crystal  symmetry  functional  ΔEf [eV per atom]
La2NiTcO6  P21/c  r2SCAN+U  -2.8